Calculated properties

ScNbNi4Al2 (P4/mmm) by r2SCAN meta-GGA -> mean Bader basin volume (Sc) 9.9 Å³, mean Bader basin volume (Nb) 13.1 Å³, mean Bader basin volume (Ni) 16.7 Å³, mean Bader basin volume (Al) 8.8 Å³
Ba2AuIn5 (Cmcm) by r2SCAN meta-GGA -> mean Bader basin volume (Ba) 29.0 Å³, mean Bader basin volume (Au) 36.3 Å³, mean Bader basin volume (In) 29.3 Å³
GeCl4 (P21/c) by r2SCAN+rVV10 -> mean Bader basin volume (Ge) 10.6 Å³, mean Bader basin volume (Cl) 32.4 Å³
ZrMo2Mn9 (#8) by r2SCAN meta-GGA -> mean Bader basin volume (Zr) 14.9 Å³, mean Bader basin volume (Mo) 17.2 Å³, mean Bader basin volume (Mn) 13.4 Å³
Sr2Br3Cl (#12) by r2SCAN+rVV10 -> mean Bader basin volume (Sr) 19.3 Å³, mean Bader basin volume (Br) 42.4 Å³, mean Bader basin volume (Cl) 31.7 Å³
Ca2Pd4ZnSi3 (#115) by r2SCAN meta-GGA -> mean Bader basin volume (Ca) 13.4 Å³, mean Bader basin volume (Pd) 21.8 Å³, mean Bader basin volume (Zn) 14.3 Å³, mean Bader basin volume (Si) 16.3 Å³
YSc3Al8 (#156) by r2SCAN meta-GGA -> mean Bader basin volume (Y) 16.5 Å³, mean Bader basin volume (Sc) 13.0 Å³, mean Bader basin volume (Al) 20.9 Å³
SrHg2Sn2 (#12) by r2SCAN meta-GGA -> mean Bader basin volume (Sr) 20.9 Å³, mean Bader basin volume (Hg) 30.5 Å³, mean Bader basin volume (Sn) 29.9 Å³
Na(H3PO4)(H2PO4) (#14) by r2SCAN meta-GGA -> mean Bader basin volume (Na) 8.8 Å³, mean Bader basin volume (H) 1.3 Å³, mean Bader basin volume (P) 2.9 Å³, mean Bader basin volume (O) 17.7 Å³
ZnInGa6 (#25) by r2SCAN meta-GGA -> mean Bader basin volume (Zn) 17.7 Å³, mean Bader basin volume (In) 25.0 Å³, mean Bader basin volume (Ga) 20.6 Å³
Rh8AuB5 (#12) by r2SCAN meta-GGA -> mean Bader basin volume (Rh) 14.5 Å³, mean Bader basin volume (Au) 19.3 Å³, mean Bader basin volume (B) 6.2 Å³
La3Mg2Zn7 (#166) by r2SCAN meta-GGA -> mean Bader basin volume (La) 24.6 Å³, mean Bader basin volume (Mg) 7.3 Å³, mean Bader basin volume (Zn) 22.9 Å³
CaBi2ScO6 (#146) by r2SCAN meta-GGA -> mean Bader basin volume (Ca) 11.8 Å³, mean Bader basin volume (Bi) 17.8 Å³, mean Bader basin volume (Sc) 8.7 Å³, mean Bader basin volume (O) 14.8 Å³
SrIr4Bi12 (#204) by r2SCAN+rVV10 -> mean Bader basin volume (Sr) 21.1 Å³, mean Bader basin volume (Ir) 23.7 Å³, mean Bader basin volume (Bi) 29.2 Å³
LaMgPtAl (#38) by r2SCAN meta-GGA -> mean Bader basin volume (La) 24.2 Å³, mean Bader basin volume (Mg) 8.1 Å³, mean Bader basin volume (Pt) 38.0 Å³, mean Bader basin volume (Al) 17.6 Å³
ZrNiAuAl (#187) by r2SCAN meta-GGA -> mean Bader basin volume (Zr) 13.8 Å³, mean Bader basin volume (Ni) 17.8 Å³, mean Bader basin volume (Au) 25.6 Å³, mean Bader basin volume (Al) 8.5 Å³
BaIrGe3 (I4mm) by r2SCAN meta-GGA -> mean Bader basin volume (Ba) 23.8 Å³, mean Bader basin volume (Ir) 23.9 Å³, mean Bader basin volume (Ge) 19.6 Å³
YAu4Zn2 (#139) by r2SCAN meta-GGA -> mean Bader basin volume (Y) 14.7 Å³, mean Bader basin volume (Au) 21.7 Å³, mean Bader basin volume (Zn) 12.4 Å³
Co3RuIr4 (#123) by r2SCAN meta-GGA -> mean Bader basin volume (Co) 9.6 Å³, mean Bader basin volume (Ru) 12.5 Å³, mean Bader basin volume (Ir) 15.6 Å³
Sc3Rh2Ga3Ge (#189) by r2SCAN meta-GGA -> mean Bader basin volume (Sc) 11.0 Å³, mean Bader basin volume (Rh) 24.1 Å³, mean Bader basin volume (Ga) 17.6 Å³, mean Bader basin volume (Ge) 21.0 Å³
Ca2Pt3AlGe4 (#115) by r2SCAN meta-GGA -> mean Bader basin volume (Ca) 13.6 Å³, mean Bader basin volume (Pt) 25.3 Å³, mean Bader basin volume (Al) 8.9 Å³, mean Bader basin volume (Ge) 19.0 Å³
Yb2Au3Sn2 (#166) by r2SCAN meta-GGA -> mean Bader basin volume (Yb) 16.0 Å³, mean Bader basin volume (Au) 25.9 Å³, mean Bader basin volume (Sn) 23.2 Å³
CaWO4·2H2O (#15) by r2SCAN+rVV10 -> mean Bader basin volume (Ca) 12.0 Å³, mean Bader basin volume (W) 11.5 Å³, mean Bader basin volume (O) 18.1 Å³, mean Bader basin volume (H) 1.7 Å³
BaY5Ag6 (#65) by r2SCAN meta-GGA -> mean Bader basin volume (Ba) 26.3 Å³, mean Bader basin volume (Y) 17.9 Å³, mean Bader basin volume (Ag) 31.1 Å³